DFT results

When Vac_{Al}^0 in W5Al2B4 [Immm] is calculated with DFT (r2SCAN), the change of the net moment by a vacancy is 0.00 μB.
We ran DFT (r2SCAN) on La8Co2N [C2/m] and found that its log moment slope with log volume is 2.30 and its hydrostatic bulk modulus is 22.8 GPa.
We ran DFT (r2SCAN) on huntite CaMg3(CO3)4 (remark: signs depend on the cell's orientation) and found that its ions' part of the Pockels coefficient (r11) is -0.72 pm/V and its ions' part of the Pockels coefficient (r41) is 0.77 pm/V.
We ran DFT (r2SCAN) on YRhSn [P-62m] and found that its volume is 20.9 Å³/atom.
When Y2MgAg3 [P-3m1] is calculated with DFT (r2SCAN), the resistivity times mean free path along worst axis is 18.7 ×10⁻¹⁶ Ω m².
When WMoO4 [P21/c] is calculated with r²SCAN+U, the largest atomic moment is 1.66 μB, the magnetisation is 0.66 T, the size of the spin polarisation at Fermi level is 100 % and the lead of parallel spins over the best other order is 40 meV per magnetic atom.
We ran DFT (r2SCAN) on a (11-2)-oriented Al2W3N6 surface [Cm] (remark: may be polar) and found that its surface energy is 2.77 J/m2.
We ran hybrid DFT (HSE06) on CaZnSiO4·H2O [Cc] and found that its calculated least direct gap is 5.66 eV.